First-principles data

Q: What does r²SCAN give for the K3NaFe2O8 (01-12) surface in P-3m1?
A: The E_surf is 0.4 J/m^2.

Task: estimate the r²SCAN result for the (100) surface of Gd2MoO6 in C2/c (ending in O over O and Gd).
Answer: E_surf 1.0 J/m^2

Q: What does r2SCAN+rVV10 give for the vacancy-ordered double perovskite rubidium hexaiodopalladate (110) surface (top layer 2 I, then Rb2PdI2)?
A: The E_surf is 0.2 J/m^2.

Task: estimate the r²SCAN result for the CaPtAl3 (101) surface in I4mm.
Answer: E_surf 1.2 J/m^2

Task: estimate the r²SCAN result for the Sc4V23HgGe24 (11-1) surface in C2.
Answer: E_surf 1.6 J/m^2

Q: What does r²SCAN give for the Mg2ZnS3 (010) surface in Cc?
A: The E_surf is 0.6 J/m^2.

Task: estimate the vdW-DF result for the (101) surface of CaCl2 in P42/mnm (10.4 Å film) (remark: doubtful: the cells may differ in a second way, such as a distortion that only some of them made, so their differences needn't come from the stated change).
Answer: E_surf 0.4 J/m^2

Task: estimate the r2SCAN+rVV10 result for the antimony selenide (010) surface in P2_1/c.
Answer: E_surf 0.2 J/m^2